1. TiCoCu2 (P4mm): PBEsol unit cell volume 48.39 Å³, number of atoms in the cell 4
2. TaNbWMn (Imm2): r2SCAN+rVV10 unit cell volume 123.8 Å³, number of formula units Z 2
3. C$_{6}$NbTa$_{2}$V$_{3}$ (P$\bar{3}$m1): r²SCAN unit cell volume (Z = 1) 121.1 Å³
4. Br$_{6}$CsKRe (F$\bar{4}$3m): PBEsol (remark: not the ground state) unit cell volume (Z = 4) 1155 Å³